double perovskite Sr$_2$ScSbO$_6$ in No. 14 / r²SCAN+rVV10 / volume of the conventional unit cell (Z = 2): 258.4 Å³ / volume per atom: 12.92 Å³
tetragonal O1 Sb2 Te2 in No. 129 / PBE+D3(BJ) / volume of the conventional unit cell (Z = 2): 257.0 Å³
tetragonal Pb1 S6 Sn1 Ti2 in No. 123 / MACE-MPA-0 (machine-learned potential) / volume of the conventional unit cell (Z = 1): 212.4 Å³
body-centered cubic aluminium / DFT (LDA) / volume of the conventional unit cell (2 atoms): 32.74 Å³
AlB2-type U$_2$Ti / DFT (r2SCAN) / volume of the conventional unit cell: 54.39 Å³ / number of formula units Z: 1
orthorhombic Na1 Nb1 O7 Se2 in No. 63 / PBE+D3(BJ) / volume of the conventional unit cell (Z = 4): 612.9 Å³
tetragonal titanium(IV) selenide in No. 136 / DFT-PBEsol / volume of the conventional unit cell (Z = 2): 131.2 Å³
orthorhombic caesium sulphate / r²SCAN+rVV10 / volume of the conventional unit cell: 548.2 Å³ / number of atoms in the cell: 28 / volume per atom: 19.58 Å³
tetragonal Ba4 Cl3 H4 I1 in No. 99 / r²SCAN+rVV10 / volume of the conventional unit cell: 295.7 Å³ / number of atoms in the cell: 12
Ba2Co2Zn in R-3m / SevenNet-0 (machine-learned potential) (remark: doubtful: it relaxed to a cell whose proportions differ from the given one's by over 8%) / volume of the conventional unit cell (hexagonal axes, Z = 3): 509.5 Å³
hexagonal ordered TiTa$_{1.5}$Nb$_{0.5}$N$_3$ in No. 187 / DFT-PBEsol / volume of the conventional unit cell: 120.9 Å³ / number of atoms in the cell: 12
BiSb7O14 in P1 / DFT-PBEsol / volume of the conventional unit cell (Z = 1): 320.0 Å³
Mg2In2Te5 in P-3m1 / r²SCAN+rVV10 / volume of the conventional unit cell: 290.5 Å³ / number of atoms in the cell: 9 / volume per atom: 32.28 Å³
MgZnSe2 in R3m / DFT-PBE / volume of the conventional unit cell (hexagonal axes): 302.3 Å³ / number of formula units Z: 3 / volume per atom: 25.19 Å³
In2AsAlN4 in Pm / TPSS (remark: doubtful: this method may have relaxed the cell to another structure than the given one) / volume of the conventional unit cell: 113.1 Å³ / number of atoms in the cell: 8
hexagonal Ca1 In2 La1 Ni4 in No. 187 / PET-OMat-S (machine-learned potential) / volume of the conventional unit cell: 159.1 Å³ / number of formula units Z: 1
monoclinic C$_{16}$H$_{12}$Cu$_2$HgI$_4$N$_2$S in No. 15 / r²SCAN+rVV10 / volume of the conventional unit cell (Z = 4): 2210 Å³ / volume per atom: 14.54 Å³
tetragonal Au1 Pd1 Sc1 in No. 107 / hybrid DFT (HSE06) / volume of the conventional unit cell: 105.9 Å³ / number of formula units Z: 2
monoclinic Na4 O8 Pb1 Pd3 in No. 12 / DFT (r2SCAN) / volume of the conventional unit cell: 402.6 Å³ / number of formula units Z: 2 / volume per atom: 12.58 Å³
rocksaline MgMoN$_2$ / DFT (LDA) / volume of the conventional unit cell (Z = 2): 74.38 Å³
orthorhombic Ba3 Fe2 O5 in No. 71 / PBE+U / volume of the conventional unit cell: 344.2 Å³ / number of atoms in the cell: 20 / volume per atom: 17.21 Å³
trigonal mercury(II) telluride in No. 154 / DFT-PBE / volume of the conventional unit cell (6 atoms): 200.9 Å³
rhombohedral In1 Si1 Te1 in No. 166 / r²SCAN+rVV10 / volume of the conventional unit cell (hexagonal axes): 536.6 Å³ / number of formula units Z: 6 / volume per atom: 29.81 Å³
orthorhombic ordered Cd$_{0.5}$Zn$_{0.5}$Te in No. 25 / HISS / volume of the conventional unit cell (12 atoms): 378.2 Å³ / volume per atom: 31.52 Å³